Zn₄TeSe₃ (P-43m), selenium antisite on the zinc site (Se_Zn), in the growth regime where the defect forms most readily by r2SCAN+rVV10 with HSE06 band edges (remark: further charges may be stable) => formation energy at the VBM for charge state +2 2.08 eV, formation energy at the VBM for charge state +1 2.17 eV, formation energy at the VBM for charge state 0 2.57 eV, formation energy at the VBM for charge state -1 4.15 eV, formation energy at the VBM for charge state -2 5.56 eV
Ca₂CuZn₂P₃ (P6₃/mmc), substitutional chromium impurity at the zinc site (Cr_Zn), in the growth regime where the defect forms most readily by r2SCAN with HSE06 band edges (remark: further charges may be stable) => formation energy at the VBM for charge state 0 0.37 eV, formation energy at the VBM for charge state -1 0.50 eV
luzonite-type Ga₃AlAs₄, arsenic interstitial (Asᵢ), in the growth regime where the defect forms most readily by r2SCAN with HSE06 band edges => formation energy at the VBM for charge state +3 3.25 eV, formation energy at the VBM for charge state +2 3.07 eV, formation energy at the VBM for charge state +1 2.87 eV, formation energy at the VBM for charge state 0 3.77 eV, formation energy at the VBM for charge state -1 4.70 eV
ErCuS2 (Pnma), Ni on Cu's site, in the growth that favours it most by r2SCAN with HSE06 band edges => formation energy at the VBM for charge state +1 -0.16 eV, formation energy at the VBM for charge state 0 0.58 eV, formation energy at the VBM for charge state -1 2.19 eV
BiAsSe₃ (R3m), vacant arsenic site (Va_As), in the growth regime where the defect forms most readily by r2SCAN+rVV10 with HSE06 band edges (remark: further charges may be stable) => formation energy at the VBM for charge state +3 -0.41 eV, formation energy at the VBM for charge state +1 0.03 eV, formation energy at the VBM for charge state -1 0.94 eV, formation energy at the VBM for charge state -3 1.16 eV
tetragonal lead titanium oxide, vacant oxygen site (Va_O), 1b (0.5 0.5 0.84), allowed μi giving the lowest defect E_form by r2SCAN with HSE06 band edges (remark: further charges may be stable) => formation energy at the VBM for charge state +2 -2.13 eV, formation energy at the VBM for charge state 0 2.73 eV
FeSi₄As₄ (P1), substitutional nitrogen impurity at the arsenic site (N_As), 1a site, fractional coordinates 0.76, 0.66, 0.57, growth limit where the defect forms most readily by r2SCAN with HSE06 band edges (remark: further charges may be stable) => formation energy at the VBM for charge state 0 2.51 eV, formation energy at the VBM for charge state -1 4.13 eV, formation energy at the VBM for charge state -2 5.60 eV
CuGa₃As₂Te₂ (P-4m2), substitutional nitrogen impurity at the tellurium site (N_Te), in the growth regime where the defect forms most readily by r2SCAN+rVV10 with HSE06 band edges => formation energy at the VBM for charge state 0 2.42 eV, formation energy at the VBM for charge state -1 2.46 eV